Simulation summary

r2SCAN+rVV10 predicts that Na₃Sr₂EuBiP₂ [Amm2, no. 38] has a magnitude of the Eu quadrupole coupling constant of 307 MHz, a highest ν_NQR(Eu) of 91.9 MHz, a principal component of the electric field gradient at the bismuth site of -31.4 ×10²¹ V/m², an asymmetry parameter of the electric field gradient at Bi of 0.08, a magnitude of the Bi quadrupole coupling constant of 321 MHz and a highest ν_NQR(Bi) of 53.4 MHz.
r²SCAN predicts that Nb₅Ga₂As [I4/mcm, no. 140] has a magnitude of the As quadrupole coupling constant of 40.2 MHz and a highest ν_NQR(As) of 20.1 MHz.
r2SCAN+U+rVV10 predicts that KCaNiCl6 [C2] has a magnitude of the Ca quadrupole coupling constant of 1.94 MHz, a highest ν_NQR(Ca) of 0.385 MHz, a principal component of the electric field gradient at the nickel site of -3.21 ×10²¹ V/m², an asymmetry parameter of the electric field gradient at Ni of 0.01, a magnitude of the Ni quadrupole coupling constant of 12.6 MHz and a highest ν_NQR(Ni) of 6.28 MHz.
r²SCAN predicts that HfMoAl [Pnma, no. 62] has a magnitude of the Mo quadrupole coupling constant of 2.29 MHz, a highest ν_NQR(Mo) of 0.680 MHz, a principal component of the electric field gradient at the aluminum site of 2.18 ×10²¹ V/m², an asymmetry parameter of the electric field gradient at Al of 0.68, a magnitude of the Al quadrupole coupling constant of 7.74 MHz and a highest ν_NQR(Al) of 2.16 MHz.
r2SCAN+U+rVV10 gives CsKMnI₄ [P2₁/m, no. 11] a magnitude of the K quadrupole coupling constant of 1.14 MHz, a highest ν_NQR(K) of 0.612 MHz, a principal component of the electric field gradient at the manganese site of 0.67 ×10²¹ V/m², an asymmetry parameter of the electric field gradient at Mn of 0.40, a magnitude of the Mn quadrupole coupling constant of 5.32 MHz and a highest ν_NQR(Mn) of 1.55 MHz.
r²SCAN gives Y₃AgGa₃Ge₂ [P6̄2m, no. 189] a magnitude of the Ga quadrupole coupling constant of 19.6 MHz, a highest ν_NQR(Ga) of 9.89 MHz, a principal component of the electric field gradient at the germanium site of -11.5 ×10²¹ V/m², an asymmetry parameter of the electric field gradient at Ge of 0.00, a magnitude of the Ge quadrupole coupling constant of 54.3 MHz and a highest ν_NQR(Ge) of 9.05 MHz.
r²SCAN predicts that Ca₈Ni₂Zn [Cm, no. 8] has a magnitude of the Zn quadrupole coupling constant of 5.48 MHz and a highest ν_NQR(Zn) of 1.50 MHz.
r2SCAN+rVV10 gives C8H20ClCrNO3 [C2] a magnitude of the Cl quadrupole coupling constant of 29.6 MHz and a highest ν_NQR(Cl) of 14.8 MHz.
r2SCAN+rVV10 predicts that RaCd₂Sb₂ [P3̄m1, no. 164] has a magnitude of the Sb quadrupole coupling constant of 67.9 MHz and a highest ν_NQR(Sb) of 20.4 MHz.
r²SCAN gives Co₂NiPtN [P4/mmm, no. 123] a magnitude of the Ni quadrupole coupling constant of 3.48 MHz, a highest ν_NQR(Ni) of 1.74 MHz, a principal component of the electric field gradient at the nitrogen site of 1.10 ×10²¹ V/m², an asymmetry parameter of the electric field gradient at N of 0.00, a magnitude of the N quadrupole coupling constant of 0.542 MHz and a highest ν_NQR(N) of 0.406 MHz.
r2SCAN+rVV10 predicts that RbPbAsCl₆ [P312, no. 149] has a magnitude of the Cl quadrupole coupling constant of 23.1 MHz and a highest ν_NQR(Cl) of 12.2 MHz.
r2SCAN+U gives CaMg₁₄CrO₁₆ [Pmmm, no. 47] a magnitude of the Cr quadrupole coupling constant of 34.5 MHz and a highest ν_NQR(Cr) of 18.5 MHz.
r²SCAN gives TiV [P4/nmm, no. 129] a magnitude of the V quadrupole coupling constant of 0.883 MHz and a highest ν_NQR(V) of 0.179 MHz.
r²SCAN gives DyNi₄As₂ [P4₂/mnm, no. 136] a magnitude of the As quadrupole coupling constant of 52.3 MHz and a highest ν_NQR(As) of 28.6 MHz.
r²SCAN gives Sr₂Ni₂Sn₂N [C2/m, no. 12] a magnitude of the N quadrupole coupling constant of 0.846 MHz and a highest ν_NQR(N) of 0.660 MHz.
r²SCAN predicts that ScHfN₂ [P4/mmm, no. 123] has a magnitude of the Hf quadrupole coupling constant of 252 MHz and a highest ν_NQR(Hf) of 54.1 MHz.
r²SCAN predicts that Mg₅Pd₂AuIn₂ [P4/mbm, no. 127] has a magnitude of the In quadrupole coupling constant of 92.7 MHz and a highest ν_NQR(In) of 14.9 MHz.
r²SCAN predicts that Ca2Pd3GaSi4 [P-4m2] has a magnitude of the Ga quadrupole coupling constant of 16.4 MHz and a highest ν_NQR(Ga) of 8.19 MHz.
r2SCAN+U predicts that LaCrF6 [R-3m] has a magnitude of the Cr quadrupole coupling constant of 3.71 MHz, a highest ν_NQR(Cr) of 1.86 MHz, a principal component of the electric field gradient at the fluorine site of -7.55 ×10²¹ V/m² and an asymmetry parameter of the electric field gradient at F of 0.92.
r2SCAN+U+rVV10 gives RbCoRhCl₆ [C2, no. 5] a magnitude of the Co quadrupole coupling constant of 85.8 MHz, a highest ν_NQR(Co) of 18.4 MHz, a principal component of the electric field gradient at the rhodium site of 1.04 ×10²¹ V/m² and an asymmetry parameter of the electric field gradient at Rh of 0.16.
r²SCAN gives Y₆MnGa₂ [P6̄2m, no. 189] a magnitude of the Ga quadrupole coupling constant of 41.3 MHz and a highest ν_NQR(Ga) of 20.6 MHz.
r2SCAN+rVV10 gives Sr₂ScO₃Br [P4/nmm, no. 129] a magnitude of the Br quadrupole coupling constant of 12.9 MHz and a highest ν_NQR(Br) of 6.47 MHz.
r²SCAN predicts that La₅Mg₄In₄ [I4/m, no. 87] has a magnitude of the In quadrupole coupling constant of 127 MHz and a highest ν_NQR(In) of 20.2 MHz.
r²SCAN predicts that SrAu₄Ga [Cmcm, no. 63] has a magnitude of the Ga quadrupole coupling constant of 24.3 MHz and a highest ν_NQR(Ga) of 12.9 MHz.